Zr2Ta3Si4 (P21/c) by r2SCAN -> 4d orbital population per Zr atom (occupied states) 3.2, occupied Zr 4d band center relative to the Fermi level -2.81 eV, 5d orbital population per Ta atom (occupied states) 4.3, occupied Ta 5d band center relative to the Fermi level -3.05 eV, 3p orbital population per Si atom (occupied states) 2.9, occupied Si 3p band center relative to the Fermi level -4.12 eV
monoclinic CdBiTlSe3 (P2_1/m) by r2SCAN+rVV10 -> 4d orbital population per Cd atom (occupied states) 10, band center ε_4d − E_VBM of occupied Cd states -8.16 eV, 4p orbital population per Se atom (occupied states) 4.7, band center ε_4p − E_VBM of occupied Se states -1.92 eV
orthorhombic NdSeO3Cl (Pnma) by r2SCAN -> 2p orbital population per O atom (occupied states) 4.8, band center ε_2p − E_VBM of occupied O states -2.59 eV
LaAu2ZnGe (I-4m2) by r2SCAN -> 3d orbital population per Zn atom (occupied states) 10, occupied Zn 3d band center relative to the Fermi level -7.61 eV, 4s orbital population per Ge atom (occupied states) 1.6, occupied Ge 4s band center relative to the Fermi level -8.85 eV, 4p orbital population per Ge atom (occupied states) 3.2, occupied Ge 4p band center relative to the Fermi level -3.38 eV
tetragonal Pd3MgLa2Sb4 (P-4m2) by r2SCAN -> 5d orbital population per La atom (occupied states) 2.1, occupied La 5d band center relative to the Fermi level -2.70 eV, 4f orbital population per La atom (occupied states) 0.2, occupied La 4f band center relative to the Fermi level -1.74 eV, 4d orbital population per Pd atom (occupied states) 9.4, occupied Pd 4d band center relative to the Fermi level -3.49 eV
monoclinic V3NaO7 (C2) by r2SCAN+U -> 3d orbital population per V atom (occupied states) 2.9, band center ε_3d − E_VBM of occupied V states -4.32 eV, 2p orbital population per O atom (occupied states) 4.8, band center ε_2p − E_VBM of occupied O states -4.08 eV
orthorhombic C10H10Br2CdN2S2 (Fdd2) by r2SCAN+rVV10 -> 2p orbital population per N atom (occupied states) 3.5, band center ε_2p − E_VBM of occupied N states -7.26 eV, 1s orbital population per H atom (occupied states) 0.6, band center ε_1s − E_VBM of occupied H states -6.59 eV, 4d orbital population per Cd atom (occupied states) 10, band center ε_4d − E_VBM of occupied Cd states -7.42 eV
orthorhombic AgK2Cl3F (Immm) by r2SCAN+rVV10 -> 3p orbital population per K atom (occupied states) 6.0, occupied K 3p band center relative to the Fermi level -12.24 eV, 4d orbital population per Ag atom (occupied states) 9.5, occupied Ag 4d band center relative to the Fermi level -3.26 eV, 3p orbital population per Cl atom (occupied states) 5.6, occupied Cl 3p band center relative to the Fermi level -2.19 eV